DFT results

1. barium silver bismuth antimonide (Ba2Ag3BiSb4) (P-4m2, tetragonal): HSE06 calculated band gap 0.00 eV
2. RaAgSCl (P4/nmm, tetragonal): PBEsol (remark: without LO-TO splitting) highest optical phonon frequency at Γ 229 1/cm